First-principles data

At the DFT (PBEsol) level, Ge2Sb2Se5 (Cm) shows a computed Eg of 0.00 eV.
According to r2SCAN+rVV10, BaAgInSn2 intermetallic (I-4m2) has a computed Eg of 0.00 eV.